DFT results

Q: What does r2SCAN+rVV10, for the best-conducting or the mean polarisation give for Ba₇In₃O₂ in I4/mmm (wavelength: 555, thickness: 200) (remark: above a zero of ε1 at 1.82 eV that is too damped to count)?
A: The lowest plasmon energy for the electric field along the most conductive direction or averaged over directions is 6.49 eV.